| formula | symmetry | method | result |
|---|---|---|---|
| Gd3Ag2Al7 | R-3m | DFT (r2SCAN) | field gradient Vzz (Ag) -2.94 ×10²¹ V/m²; field gradient's asymmetry (Ag) 0.00 |
| WMo<sub>14</sub>Cr | P4/mmm, tetragonal | DFT (r2SCAN) | field gradient Vzz (W) -0.86 ×10²¹ V/m²; field gradient's asymmetry (W) 0.00; field gradient Vzz (Cr) -0.26 ×10²¹ V/m²; field gradient's asymmetry (Cr) 0.00; quadrupole coupling size (Cr) 0.932 MHz; highest NQR line (Cr) 0.466 MHz |
| Cs<sub>2</sub>Tl<sub>4</sub>O<sub>7</sub> | P-31m, trigonal | DFT (r2SCAN) | field gradient Vzz (Cs) -9.89 ×10²¹ V/m²; field gradient's asymmetry (Cs) 0.00; quadrupole coupling size (Cs) 0.820 MHz; highest NQR line (Cs) 0.176 MHz |
| Mg<sub>2</sub>RuIn | Immm, orthorhombic | DFT (r2SCAN) | field gradient Vzz (Mg) 1.03 ×10²¹ V/m²; field gradient's asymmetry (Mg) 0.43; quadrupole coupling size (Mg) 4.96 MHz; highest NQR line (Mg) 1.44 MHz; field gradient Vzz (Ru) -3.41 ×10²¹ V/m²; field gradient's asymmetry (Ru) 0.55 |
| ScTa<sub>4</sub>B<sub>6</sub> | Cmmm, orthorhombic | DFT (r2SCAN) | field gradient Vzz (Sc) 1.13 ×10²¹ V/m²; field gradient's asymmetry (Sc) 0.19; quadrupole coupling size (Sc) 6.03 MHz; highest NQR line (Sc) 1.29 MHz |
| C<sub>5</sub>H<sub>5</sub>ClN<sub>2</sub> | P2<sub>1</sub>/c, monoclinic | r2SCAN+rVV10 | field gradient Vzz (Cl) 33.2 ×10²¹ V/m²; field gradient's asymmetry (Cl) 0.14; quadrupole coupling size (Cl) 65.5 MHz; highest NQR line (Cl) 32.9 MHz |
| YMo<sub>2</sub>Fe<sub>10</sub> | Immm, orthorhombic | DFT (r2SCAN) | field gradient Vzz (Y) 2.18 ×10²¹ V/m²; field gradient's asymmetry (Y) 0.58; field gradient Vzz (Mo) -4.61 ×10²¹ V/m²; field gradient's asymmetry (Mo) 0.85; quadrupole coupling size (Mo) 2.45 MHz; highest NQR line (Mo) 0.664 MHz |
| C<sub>3</sub>H<sub>4</sub>N<sub>6</sub>O | P2<sub>1</sub>/c, monoclinic | r2SCAN+rVV10 | field gradient Vzz (O) -23.3 ×10²¹ V/m²; field gradient's asymmetry (O) 0.36; quadrupole coupling size (O) 14.4 MHz; highest NQR line (O) 4.23 MHz |